Computed values

Cl1 Na2 P1 Zn1 in P6₃/mmc; r2SCAN; cell volume V 209.4 Å³; number of atoms in the cell 10
Co8 Cu4 Ni1 Pd2 Pt1 in I4/mmm; MACE-MPA-0 (machine-learned potential); cell volume V 387.7 Å³; number of atoms in the cell 32
Ca1 Cd3 In4 in P4/mmm; PBE; cell volume V (Z = 1) 204.6 Å³; volume per atom 25.57 Å³
CaFeRuGe2 in I-4m2; PET-OMat-S (machine-learned potential); cell volume V (10 atoms) 176.9 Å³
Ba1 Ga1 Ni1 Zn1 in R3m; r2SCAN; cell volume V (hexagonal axes) 274.4 Å³; number of formula units Z 3
O4 Se1 Te1 in Ima2; PET-OMAD-S (machine-learned potential); cell volume V (24 atoms) 370.7 Å³
Ba1 Co1 P2 V1 in I4̄m2; r2SCAN (remark: doubtful); cell volume V (Z = 2) 194.4 Å³
Cl1 I1 N2 Zr2 in Pmm2; rev-vdW-DF2; cell volume V 132.3 Å³; number of formula units Z 1
Mo1 S2 Se2 W1 in P6̄m2; vdW-DF; cell volume V 129.3 Å³; number of atoms in the cell 6
CoTi7N8 in Fm-3m; r2SCAN; cell volume V (64 atoms) 604.2 Å³; volume per atom 9.440 Å³
Ga3 La1 in I4/mmm; r2SCAN; cell volume V 694.7 Å³; number of atoms in the cell 32; volume per atom 21.71 Å³
CdSn2O2Br2 in C2/m; r2SCAN+rVV10; cell volume V (14 atoms) 314.0 Å³
Cd1 Se2 Zn1 in Pmn2₁; vdW-DF-cx; cell volume V (8 atoms) 204.1 Å³
TiPdSi2 in Pmc21; PBEsol; cell volume V (Z = 2) 115.7 Å³
TaO2 in P-3m1; SCAN+rVV10; cell volume V (3 atoms) 37.02 Å³
F4 Li1 Rh1 in Cmmm; SG4; cell volume V 138.7 Å³; number of formula units Z 2
Be1 Ge1 Te6 W2 in P1̄; r2SCAN+rVV10; cell volume V 1625 Å³; number of formula units Z 6
γ-TiCu in P4/nmm; r2SCAN; cell volume V (Z = 2) 56.42 Å³
calcium scandate in Pmmn; r2SCAN; cell volume V 376.6 Å³; number of atoms in the cell 28
C₈H₂₁NO₄Se in P1̄; rVV10; cell volume V (70 atoms) 580.5 Å³
Ag1 Al1 Cu1 in P3m1; PET-OMAD-S (machine-learned potential); cell volume V 43.70 Å³; number of formula units Z 1
Sn2 Ti3 Zr3 in Pm; PBEsol; cell volume V 157.5 Å³; number of atoms in the cell 8; volume per atom 19.68 Å³
Al4 Ge1 Mg1 N6 in Pmn2₁; r2SCAN; cell volume V 519.4 Å³; number of formula units Z 4; volume per atom 10.82 Å³
C1 Ti3 in Immm; r2SCAN; cell volume V 116.8 Å³; number of atoms in the cell 8; volume per atom 14.60 Å³